Hf2Al (Amm2) | PBEsol | volume of the conventional unit cell: 237.5 Å³ | number of formula units Z: 4
Pt2SbN3 (P21) | PET-MAD-S 1.6 (machine-learned potential) (remark: doubtful: it relaxed to a cell whose proportions differ from the given one's by over 8%) | volume of the conventional unit cell (Z = 2): 181.7 Å³
AgInTe2 (I-42d) | r²SCAN | volume of the conventional unit cell: 545.8 Å³ | number of atoms in the cell: 16 | volume per atom: 34.11 Å³
Al3PAs2 (P3m1) | PBE+D3(BJ) | volume of the conventional unit cell: 131.7 Å³ | number of atoms in the cell: 6 | volume per atom: 21.95 Å³